Computed values

Compound, Space group, Functional, E_above_hull [meV/atom], E_coh per atom [eV atom⁻¹], N(E_F) [per eV per atom], Band-structure Sommerfeld coefficient γ_band [mJ/(mol K²)], ρ [g/cm³]
Ca3Ag8Zn, "R3m, #160", DFT-r2SCAN, 66, 2.73, 0.45, 12.6, 6.92